{"compound": "triclinic Ca(BC4N4)2·3H2O", "space_group": "No. 2", "method": "r2SCAN+rVV10", "stiffness coefficient c24 [GPa]": -5.7, "stiffness coefficient c25 [GPa]": -0.5, "stiffness coefficient c26 [GPa]": -0.7, "stiffness coefficient c34 [GPa]": -3.1, "stiffness coefficient c35 [GPa]": 1.1, "stiffness coefficient c36 [GPa]": -1.2}
{"compound": "orthorhombic CoCsS3Yb", "space_group": "No. 63", "method": "r2SCAN+rVV10", "heat of formation [eV/atom]": -1.49}
{"compound": "Ta2NbIn", "space_group": "P4/mmm", "system": "on the lattice of Zr2NbIn", "method": "PBEsol", "avg. NN distance rNN [Å]": 2.937, "average distance from the Ta site to its 14 nearest neighbors [Å]": 3.192}
{"compound": "orthorhombic AlCa2FeO5", "space_group": "No. 46", "system": "300 K", "method": "r2SCAN+U", "phonon thermal conductivity along the a axis [W/(m·K)]": 2.3, "lattice thermal conductivity along the b axis [W/(m·K)]": 2.8, "c-axis phonon thermal conductivity kph [W/(m·K)]": 3.3}
{"compound": "trigonal BaSi2", "space_group": "P-3m1", "system": "+1.5% biaxial strain in the (10-10) plane", "method": "SevenNet-0 (machine-learned potential)", "lowest optical-branch frequency at the BZ center (negative for an imaginary mode) [cm^-1]": 89.22}
{"compound": "rhombohedral AgInS2", "space_group": "No. 166", "system": "conduction electrons", "method": "HSE06 with spin–orbit coupling", "maximum power factor divided by relaxation time at room temperature [×10¹⁰ W/(m K² s)]": 7.9, "maximum power factor divided by relaxation time at 600 K [×10¹⁰ W/(m K² s)]": 21, "maximum power factor divided by relaxation time at 900 K [×10¹⁰ W/(m K² s)]": 38}
{"compound": "triclinic O4PoRb4", "space_group": "No. 2", "method": "r2SCAN shifted to the HSE06 gap", "zero-frequency electronic refractive index": 1.83, "optical permittivity ε_opt": 3.35, "index of refraction at 589 nm": 1.90, "Δn(λ → ∞)": 0.102, "589 nm birefringence": 0.120, "Abbe number": 14}
{"compound": "monoclinic Cu2S2Sn", "space_group": "No. 6", "method": "r2SCAN", "vib. free energy (50 K) [meV/atom]": 26, "vib. free energy (100 K) [meV/atom]": 19, "vib. free energy (298 K) [meV/atom]": -44, "vib. free energy (600 K) [meV/atom]": -200, "vib. free energy (1000 K) [meV/atom]": -467}
{"compound": "Cs3KCr2O8", "space_group": "P-3m1", "method": "r2SCAN", "non-SOC r2SCAN band gap [eV]": 3.38}
{"compound": "alpha-Bi2O2(SeO3)", "space_group": "Aem2", "system": "interstitial Li", "method": "r2SCAN+rVV10 with HSE06 band edges", "remark": "further charges may be stable", "zero-phonon energy for hole capture at a centre of charge 0 [eV]": 3.18, "lattice relaxation energy for hole capture by the 0 charge state [eV]": 1.86, "average phonon energy for hole capture in charge state 0 [meV]": 40, "lower bound on the HR factor for hole capture at charge 0": 46.0, "classical barrier height Eb for nonradiative h⁺ capture at q = 0 [eV]": 0.24, "free-to-bound emission peak (radiative hole capture, initial q = 0) [eV]": 1.32}
{"compound": "orthorhombic AmNpO3", "space_group": "No. 62", "method": "r2SCAN+U", "Np-site μ_spin magnitude (incl. SOC) [Bohr magnetons]": 2.69, "Am-site μ_spin magnitude (incl. SOC) [Bohr magnetons]": 5.78, "net spin magnetic moment including spin–orbit interaction [μB per formula unit]": 9.72}
{"compound": "Ag2ZnSiS4", "space_group": "I-4", "method": "AM05", "V/N [Å³ per atom]": 20.3}
{"compound": "(101)-oriented tetragonal Cu2S surface", "space_group": "No. 96", "method": "r2SCAN", "remark": "may be polar", "specific surface energy [J m-2]": 0.49}
{"compound": "monoclinic AsMgPSi", "space_group": "No. 9", "system": "Si 2p3/2 photoelectron line", "method": "HSE06", "EB referred to the valence-band maximum (VBM) [eV]": 99.58}
{"compound": "Sr3Ga2N4", "space_group": "C2/c", "method": "r2SCAN", "square root of the per-axis mean-square displacement (MSD) of Sr at 298 K [Å]": 0.088, "square root of the per-axis mean-square displacement (MSD) of Ga at 298 K [Å]": 0.069, "square root of the per-axis mean-square displacement (MSD) of N at 298 K [Å]": 0.081}
{"compound": "BaGaAsO", "space_group": "P63mc", "method": "r2SCAN", "As 4s PDOS per atom integrated over occupied states": 1.6, "VBM-referenced center of mass of the occupied As 4s partial DOS [eV]": -9.90, "As 4p PDOS per atom integrated over occupied states": 4.0, "VBM-referenced center of mass of the occupied As 4p partial DOS [eV]": -1.67, "O 2p PDOS per atom integrated over occupied states": 5.1, "VBM-referenced center of mass of the occupied O 2p partial DOS [eV]": -2.84}
{"compound": "triclinic C18H22Br4Hg2S2", "space_group": "No. 2", "method": "r2SCAN+rVV10", "E_hull [meV/atom]": 86, "atomization energy per atom [eV/atom]": 4.37, "density [g/cm^3]": 2.93, "spin-orbit-corrected formation energy per atom [eV/atom]": -0.129}
{"compound": "tetragonal Ca8Sb5Te", "space_group": "No. 82", "method": "TM", "average DOS within approximately ±0.4 eV of the Fermi level [states/eV per atom]": 0.486}
{"compound": "ScCu2Si2", "space_group": "I4/mmm", "method": "r2SCAN", "V/N [Å³ per atom]": 14.5}
{"compound": "tetragonal ordered Ta0.5Nb2.5Pt", "space_group": "No. 115", "method": "r2SCAN", "Ta 5d PDOS at EF (states/eV/Ta atom)": 0.91, "Nb 4d PDOS at EF (states/eV/Nb atom)": 1.36, "Pt 5d PDOS at EF (states/eV/Pt atom)": 0.62}
{"compound": "rhombohedral Ba2O8Pt3", "space_group": "No. 166", "method": "r2SCAN shifted to the HSE06 gap", "zero-frequency electronic refractive index": 2.22, "optical permittivity ε_opt": 4.92, "index of refraction at 589 nm": 2.34, "Δn(λ → ∞)": 0.245, "589 nm birefringence": 0.332, "direct absorption onset at α = 1 μm⁻¹ [eV]": 2.99}
{"compound": "orthorhombic ordered Mg0.5Cd0.5Te", "space_group": "No. 26", "system": "lithium replacing cadmium (LiCd)", "method": "r2SCAN+rVV10 with HSE06 band edges", "remark": "further charges may be stable", "E_ZPL (electron capture, initial charge 0) [eV]": 2.07, "Franck-Condon shift dFC for capture of an electron by a center of charge 0 [eV]": 0.36, "average phonon energy ⟨ħω⟩ for electron trapping at a defect of charge 0 [meV]": 22, "lower bound on the Huang–Rhys factor S for electron capture in charge state 0": 16.0, "configuration-coordinate crossing-point barrier for electron capture by the 0 charge state [eV]": 2.04, "PL band maximum ħω_max for radiative capture of a CBM electron in charge state 0 [eV]": 1.71}
{"compound": "LiAgGa2Se4", "space_group": "I-4", "method": "PBEsol", "heat of formation [eV/atom]": -0.65}
{"compound": "fluorite-type AuIn2", "system": "+0.5% (110) biaxial strain", "method": "r2SCAN", "lowest optical-branch frequency at the BZ center (negative for an imaginary mode) [cm^-1]": 112.1}